Calculated properties

crystal	space group	case	theory	isomer shift against CaSnO3 or SnO2 (Sn) [mm/s]	quadrupole splitting (Sn) [mm/s]	field gradient Vzz (Sn) [×10²¹ V/m²]	field gradient's asymmetry (Sn)
Mg3Zn2Sn	P4/mmm	119Sn Mössbauer spectrum	r2SCAN meta-GGA	2.50	0.49	-5.87	0.00
MnSnF6	R-3, #148	119Sn Mössbauer spectrum	r2SCAN meta-GGA	-0.28	0.07	-0.86	0.01
Ba7Sn(BO3)6	R-3, #148	119Sn Mössbauer spectrum	r2SCAN meta-GGA	0.04	-0.16	1.91	0.00